C24H18CuN8O2 (space group P-1, triclinic); HSE06; sizes of the largest moments within atomic spheres (Cu): 0.67 μB
CoBiF5 (space group C2/c, monoclinic); HSE06; sizes of the largest moments within atomic spheres (Co): 2.63 μB
NbSBr (space group F-43m, cubic); HSE06; sizes of the largest moments within atomic spheres (Nb): 0.42 μB
ordered Sr0.75Ca0.25FeO3 (space group Amm2, orthorhombic); HSE06; sizes of the largest moments within atomic spheres (Fe): 3.52 μB
C8H8Cl2CuN4O8 (space group C2/c, monoclinic); HSE06; sizes of the largest moments within atomic spheres (Cu): 0.72 μB
double perovskite RuNiY2O6; HSE06; sizes of the largest moments within atomic spheres (Ni): 1.67 μB; sizes of the largest moments within atomic spheres (Ru): 1.13 μB
MnFeP2O8 (space group P21/m, monoclinic); HSE06; sizes of the largest moments within atomic spheres (Fe): 4.03 μB; sizes of the largest moments within atomic spheres (Mn): 3.27 μB
TlVSbCl6 (space group P312); HSE06; sizes of the largest moments within atomic spheres (V): 2.50 μB